V2RuIr (#11)
functional: DFT (r2SCAN)
elastic constant (C11): 418 GPa
elastic constant (C12): 195 GPa
elastic constant (C13): 194 GPa
elastic constant (C22): 345 GPa
elastic constant (C23): 210 GPa
elastic constant (C33): 442 GPa

CoPd (Pmma), +1.5% biaxial strain in the (001) plane
functional: PBEsol+SOC
net magnetic moment: 1.12 μB/atom
experiment: unstrained CoPd (Fm-3m): saturation moment per atom = 1.16 μB (extrapolated to 0 K and infinite field, magnetic induction)

K2NaMnO4 (#70)
functional: r²SCAN+U
bulk modulus: 44 GPa

SrCa2NAs (P4/mmm)
functional: DFT (PBEsol)
remark: without LO-TO splitting
highest zone-center phonon frequency: 337 cm-1

TiNiCuIn (#216)
functional: DFT (r2SCAN)
interband ε2 (3 eV): 18
interband ε2 (5 eV): 10

Np(BH4)3 (#226)
functional: DFT (r2SCAN)
field gradient's asymmetry (H): 0.22
quadrupole coupling size (H): 0.117 MHz
highest NQR line (H): 0.094 MHz

Si2As2O7 (#2)
functional: r²SCAN+rVV10
shear modulus: 12.1 GPa
Young's modulus: 29.9 GPa
Poisson ratio: 0.24
density: 3.36 g/cm³
hydrostatic bulk modulus: 12.4 GPa
universal anisotropy index: 5.3

Mo2O5 (I-4), (110) surface
functional: DFT (r2SCAN)
surface energy: 0.83 J/m2

PdPtSi2 (#11)
functional: DFT (r2SCAN)
colour CIELAB (L*): 72
colour CIELAB (a*): 1
colour CIELAB (b*): -3
colour CIELAB (C*): 4

Hf6CN (#163)
functional: DFT (r2SCAN)
mean Bader basin volume (Hf): 19.3 Å³
mean Bader basin volume (C): 14.2 Å³
mean Bader basin volume (N): 11.9 Å³

Gd(TeO3)F (P21/m)
functional: DFT (r2SCAN)
Curie Weiss temperature: -0.32 K

CoRhPd (#107)
functional: r²SCAN + SOC
orbital moments (spins along c, Co): 0.083 μB
orbital moments (spins along a, Co): 0.079 μB

InNi4 (#71)
functional: DFT (PBEsol)
formation energy: 0.01 eV/atom

Li4CuNF2 (#71)
functional: DD-PBE0
calculated smallest direct gap: 3.263 eV

barium aluminum tantalate (#225)
functional: rSCAN
mean electron effective mass: 0.92 m_e

ZnSbAsO6 (#163)
functional: DFT (r2SCAN)
gap slope with pressure: 42.3 meV/GPa
calculated gap slope with log volume: -6.08 eV
calculated least direct gap slope with log volume: -6.28 eV
hydrostatic bulk modulus: 144 GPa

LiCa3AlAs2Se2 (P2/m), (10-2) surface
functional: r²SCAN+rVV10
surface ionization energy: 3.77 eV

BaIr2B2 (#139)
functional: r²SCAN + SOC
remark: The undoped crystal's own electrons and holes change the coefficient by 10 μV/K or more up to 10²¹ per cm³ at 300 K, up to 10²¹ at 600 K and up to 10²¹ at 900 K, and the second set's often at heavier doping and lower temperature too. Those values hang on the overlap, and on giving electrons and holes the same relaxation time. r2SCAN can close a real gap. HSE06 gives these bands no gap
undoped conductivity over relaxation time (a, 300 K): 240 ×10¹⁸ per Ω m s
undoped conductivity over relaxation time (a, 600 K): 230 ×10¹⁸ per Ω m s
undoped conductivity over relaxation time (a, 900 K): 240 ×10¹⁸ per Ω m s
undoped conductivity over relaxation time (c, 300 K): 130 ×10¹⁸ per Ω m s
undoped conductivity over relaxation time (c, 600 K): 130 ×10¹⁸ per Ω m s
undoped conductivity over relaxation time (c, 900 K): 130 ×10¹⁸ per Ω m s

Rb2In2(Te4O10)(TeO3)2 (#2), O_i, in the growth limit that most favours this defect
functional: r²SCAN with HSE06 band edges
remark: further charges may be stable
formation energy with Fermi level at valence band top (charge +1): 1.53 eV
formation energy with Fermi level at valence band top (charge 0): 2.40 eV
formation energy with Fermi level at valence band top (charge -1): 3.91 eV
formation energy with Fermi level at valence band top (charge -2): 6.40 eV

NaInThCl6 (#163)
functional: r²SCAN+rVV10
field gradient Vzz (Na): 0.046 ×10²¹ V/m²
field gradient's asymmetry (Na): 0.00
quadrupole coupling size (Na): 0.117 MHz
highest NQR line (Na): 0.058 MHz
field gradient Vzz (In): 0.56 ×10²¹ V/m²
field gradient's asymmetry (In): 0.00

TeAsCl (#156)
functional: GW (G0W0 from r²SCAN)
calculated band gap: 1.87 eV

Bi2Te2Se0.4S0.6 (R-3m), random alloy
functional: r²SCAN+rVV10
formation energy: -0.34 eV/atom

BaNb2V2O11 (R-3m), holes
functional: r²SCAN + SOC
highest power factor over relaxation time (300 K): 11 ×10¹⁰ W/(m K² s)
highest power factor over relaxation time (600 K): 25 ×10¹⁰ W/(m K² s)
highest power factor over relaxation time (900 K): 33 ×10¹⁰ W/(m K² s)

UH2Te (#59)
functional: DFT (r2SCAN)
mean Bader basin volume (U): 19.2 Å³
mean Bader basin volume (H): 5.8 Å³
mean Bader basin volume (Te): 30.5 Å³